Calculated properties

Formula, Symmetry, Method, Remark, Result
Mn2Ga2AlIn, #38, DFT-HSE06, another spin order may be lower, net magnetic moment 5.87 μB per formula unit
MnAl2B6, #166, DFT-r2SCAN, -, net magnetic moment 0.00 μB/formula unit
Ac2ZrSeS4, #26, r2SCAN+rVV10, -, magnetic moment 0.00 μB per formula unit
MgRh2P2, #154, DFT-r2SCAN, -, total spin moment per formula unit 0.00 μB
Sc6Pd2Zn, Immm, DFT-r2SCAN, -, total spin moment per formula unit 0.00 μB
rock-salt ScS, Fm-3m, DFT-r2SCAN, -, net magnetisation per formula unit 0.00 μB
wurtzite-derived Mg2SbN3, #36, DFT-r2SCAN, -, total magnetization 0.00 μB per formula unit
Cs2ZrI6, Fm-3m, DFT-r2SCAN, -, total magnetic moment 0.00 μB/formula unit
Ruddlesden–Popper Ba3Sn2O7, -, DFT-r2SCAN, -, magnetic moment 0.00 μB/formula unit
Tl2HgF4, Cmmm, r2SCAN+rVV10, -, magnetic moment 0.00 μB/formula unit
TiNbMn4, #186, DFT-r2SCAN, -, total magnetic moment 0.00 μB/formula unit
TiClF, #194, SCAN, doubtful; another spin order may be lower, net magnetic moment 1.24 μB per formula unit
HfZr2CoRh2Al3, Amm2, DFT-r2SCAN, -, magnetic moment 0.00 μB per formula unit
V2Mo2O11, #1, r2SCAN+rVV10, -, net magnetic moment 0.00 μB per formula unit
VNi2Pd, #139, DFT-r2SCAN, -, magnetic moment 0.00 μB/formula unit
CsK2Bi, #216, r2SCAN+rVV10, -, total magnetic moment per formula unit 0.00 μB